compound	symmetry	case	method	Sommerfeld coefficient [mJ/(mol K²)]
V2Sn3S3Se7	P3m1	-	PBEsol+DMFT	115.52
TiAlSi	P3$_{2}$12	-	PBEsol+DMFT	5.313
PtNi$_{4}$In	P$\bar{6}$m2	-	PBEsol+DMFT	36.534
TiTa$_{7}$	P4/mmm	-	PBEsol+DMFT	31.088
Nb$_{4}$O$_{5}$	P4$_{2}$/nmc	-	PBEsol+DMFT	4.743
W$_{2}$VSe$_{4}$Te$_{2}$	P3m1	-	PBEsol+DMFT	26.604
BaNiRhP$_{2}$	I$\bar{4}$m2	-	PBEsol+DMFT	10.465
YNi$_{4}$Cd	F$\bar{4}$3m	-1% (001) biaxial strain	PBEsol+DMFT	15.144
TaNbAu	P4/nmm	-	PBEsol+DMFT	5.313
Ti$_{6}$P$_{2}$O	C2/m	-	PBEsol+DMFT	18.846
NbPt$_{2}$Al$_{3}$	P4/mmm	-	PBEsol+DMFT	6.228
WCoPt$_{2}$	Cmcm	-	PBEsol+DMFT	19.048
SrNiSi$_{3}$	I4mm	-	PBEsol+DMFT	4.020
Rh2IrSb	I4/mmm	on the lattice of Rh2CoSb	PBEsol+DMFT	19.588
HfMoInN	P$\bar{3}$m1	-	PBEsol+DMFT	7.500
MgNi3S4	P-43m	on the lattice of MnNi3S4	PBEsol+DMFT	18.344